DFT results

Al<sub>8</sub>As<sub>3</sub>P<sub>5</sub> (Amm2), Amm2 ordered phase, 54% dissimilar pairs | r2SCAN meta-GGA | ΔE relative to the Amm2 ordered structure (38% unlike pairs) 0.295 meV per atom